Compound  Symmetry  Theory  Result
La5Mg4Cu  P4/mmm  r2SCAN  energy above the convex hull 20 meV atom⁻¹; cohesive energy (E_coh) 3.15 eV atom⁻¹; density of states at the Fermi level 0.92 per eV per atom; Sommerfeld parameter γ from the bare DOS at EF 21.6 mJ/(mol K²); mass density 4.74 g/cm^3
TiNb₂Rh  P4mm  r2SCAN  energy above the convex hull 83 meV atom⁻¹; cohesive energy (E_coh) 6.09 eV atom⁻¹; density of states at the Fermi level 0.65 per eV per atom; Sommerfeld parameter γ from the bare DOS at EF 6.16 mJ/(mol K²); mass density 8.48 g/cm^3
Ti2Au6Al  P42/mnm  r2SCAN  energy above the convex hull 59 meV atom⁻¹; cohesive energy (E_coh) 4.11 eV atom⁻¹; density of states at the Fermi level 0.52 per eV per atom; Sommerfeld parameter γ from the bare DOS at EF 10.98 mJ/(mol K²); mass density 14.37 g/cm^3; SOC-corrected formation energy -0.416 eV atom⁻¹
Sr₃YbMn₂O₈  Amm2  r2SCAN+U  energy above the convex hull 33 meV atom⁻¹; density of states at the Fermi level 0.36 per eV per atom; Sommerfeld parameter γ from the bare DOS at EF 11.9 mJ/(mol K²); mass density 6.30 g/cm^3; SOC-corrected formation energy -2.817 eV atom⁻¹